Calculations on Gd₂Si₂O₇ in C2/m, monoclinic (at 10 GPa) with PBEsol yield a maximum local spin moment of 6.841 μB.
Calculations on AuSn₄Te₂Se in P2/m, monoclinic with r2SCAN+rVV10 yield a mean atoms-in-molecules (AIM) charge on Au of -0.86 e, a mean atoms-in-molecules (AIM) charge on Sn of 0.73 e, a mean atoms-in-molecules (AIM) charge on Te of -0.60 e and a mean atoms-in-molecules (AIM) charge on Se of -0.88 e.
With r2SCAN+rVV10 shifted to the HSE06 gap, we obtain for SbClF₃ in Pm, monoclinic an energy at which direct absorption first reaches 1 per micrometre of 4.30 eV, a calculated excess of the optical onset over the energy gap of 0.28 eV, an energy at which direct absorption first reaches 10 per micrometre of 4.94 eV, a linear absorption coefficient (direct transitions, 589 nm) of 0.00 per μm and an ideal solar conversion efficiency of a 0.5 micron thick PV cell without phonon-assisted absorption of 0.0 %.
Calculations on C₁₀H₁₁NO₈Zn in P2₁, monoclinic with r2SCAN+rVV10 yield an effective electron mass in the a direction of 0.84 m_0 and an electron m* (∥ b) of 33 m_0.